{"formula": "TmMgGa", "sg": "P-62m", "xc": "r²SCAN + SOC", "remark": "The undoped crystal's own electrons and holes change the coefficient by 10 μV/K or more up to 10²⁰ per cm³ at 300 K, up to 10²¹ at 600 K and up to 10²¹ at 900 K, and the second set's often at heavier doping and lower temperature too. Those values, of which some even have their sign reversed, hang on the overlap, and on giving electrons and holes the same relaxation time. r2SCAN can close a real gap. In the DFT code and without spin-orbit coupling, HSE06 gives these bands no gap", "undoped Seebeck coefficient (300 K) [μV/K]": -18, "undoped Seebeck coefficient (600 K) [μV/K]": -34, "undoped Seebeck coefficient (900 K) [μV/K]": -38}